Computed values

(010) La₄PdAu₃ surface (space group Pmm2, no. 25), outermost layer La₂Au₂, subsurface La₂PdAu by r²SCAN -> E_vac − EF 3.04 eV
(111) MnCu₃ surface (space group Pm-3m, no. 221), outermost layer MnCu₃, subsurface MnCu₃ by r²SCAN -> E_vac − EF 4.57 eV
HfNb5C4 (space group C2/m), (100) surface, ending in Nb2C over HfNbC2 by r²SCAN -> E_vac − EF 4.20 eV
(120) Nb₃C surface (space group Pmmn, no. 59) by r²SCAN -> E_vac − EF 4.11 eV
(100) Mn₂CoGe surface (space group I-4m2, no. 119) by r²SCAN -> E_vac − EF 4.40 eV
(012) NbV₂W₇ surface (space group P2/m, no. 10) by r²SCAN -> E_vac − EF 4.13 eV
(130) Pd₃Te₂ surface (space group Cmcm, no. 63) by r²SCAN -> E_vac − EF 4.75 eV
(11-22) VAl₅ surface (space group P6₃22, no. 182) by r²SCAN -> E_vac − EF 4.23 eV